monoclinic Sn2La6TeSe3 (C2/m) by r2SCAN+rVV10 => energy above hull (E_hull) 23 meV atom⁻¹, cohesion energy 5.34 eV/atom, N(E_F) 0.38 per eV per atom, band-structure Sommerfeld coefficient γ_band 10.9 mJ/(mol K²), D_calc 6.28 g/cm^3, formation enthalpy with spin-orbit coupling -1.763 eV/atom
monoclinic Rh7Y3P4 (C2/m) by r²SCAN => energy above hull (E_hull) 10 meV atom⁻¹, cohesion energy 5.74 eV/atom, N(E_F) 0.59 per eV per atom, band-structure Sommerfeld coefficient γ_band 19.3 mJ/(mol K²), D_calc 8.39 g/cm^3
Hf3TiPd2 (P4mm) by r²SCAN => energy above hull (E_hull) 11 meV atom⁻¹, cohesion energy 5.82 eV/atom, N(E_F) 0.59 per eV per atom, band-structure Sommerfeld coefficient γ_band 8.28 mJ/(mol K²), D_calc 11.95 g/cm^3, formation enthalpy with spin-orbit coupling -0.490 eV/atom
tetragonal Sn3ZnRh4Sr2 (P-4m2) by r²SCAN => energy above hull (E_hull) 20 meV atom⁻¹, cohesion energy 4.30 eV/atom, N(E_F) 0.44 per eV per atom, band-structure Sommerfeld coefficient γ_band 10.3 mJ/(mol K²), D_calc 7.83 g/cm^3, formation enthalpy with spin-orbit coupling -0.635 eV/atom
monoclinic Cr3Se2S2 (C2/m) by r²SCAN => energy above hull (E_hull) 0.0 meV atom⁻¹, cohesion energy 3.98 eV/atom, N(E_F) 0.28 per eV per atom, band-structure Sommerfeld coefficient γ_band 4.55 mJ/(mol K²), D_calc 4.75 g/cm^3
La4PdAg3 (Pmm2) by r²SCAN => energy above hull (E_hull) 15 meV atom⁻¹, cohesion energy 3.95 eV/atom, N(E_F) 0.88 per eV per atom, band-structure Sommerfeld coefficient γ_band 16.56 mJ/(mol K²), D_calc 7.30 g/cm^3
tetragonal GaCuZr4 (I422) by r²SCAN => energy above hull (E_hull) 18 meV atom⁻¹, cohesion energy 5.23 eV/atom, N(E_F) 0.86 per eV per atom, band-structure Sommerfeld coefficient γ_band 12.24 mJ/(mol K²), D_calc 7.03 g/cm^3
tetragonal EuCeTe4 (P4mm) by r2SCAN+rVV10 => energy above hull (E_hull) 0.0 meV atom⁻¹, cohesion energy 4.24 eV/atom, N(E_F) 0.92 per eV per atom, band-structure Sommerfeld coefficient γ_band 13.08 mJ/(mol K²), D_calc 7.18 g/cm^3, formation enthalpy with spin-orbit coupling -1.452 eV/atom
tetragonal Hf2Sc3Si4 (P4_12_12) by r²SCAN => energy above hull (E_hull) 26 meV atom⁻¹, cohesion energy 5.66 eV/atom, N(E_F) 0.61 per eV per atom, band-structure Sommerfeld coefficient γ_band 12.96 mJ/(mol K²), D_calc 6.04 g/cm^3, formation enthalpy with spin-orbit coupling -0.826 eV/atom
hexagonal PtNi4Ti (P6/mmm) by r²SCAN => energy above hull (E_hull) 100 meV atom⁻¹, cohesion energy 5.17 eV/atom, N(E_F) 0.60 per eV per atom, band-structure Sommerfeld coefficient γ_band 8.52 mJ/(mol K²), D_calc 10.95 g/cm^3, formation enthalpy with spin-orbit coupling -0.343 eV/atom
LaPd2In4 (Pnma) by r²SCAN => energy above hull (E_hull) 0.0 meV atom⁻¹, cohesion energy 3.79 eV/atom, N(E_F) 0.37 per eV per atom, band-structure Sommerfeld coefficient γ_band 6.09 mJ/(mol K²), D_calc 8.66 g/cm^3
rhombohedral PdAg6Br12 (R-3) by r2SCAN+rVV10 => energy above hull (E_hull) 27 meV atom⁻¹, cohesion energy 2.52 eV/atom, N(E_F) 0.61 per eV per atom, band-structure Sommerfeld coefficient γ_band 27.4 mJ/(mol K²), D_calc 5.71 g/cm^3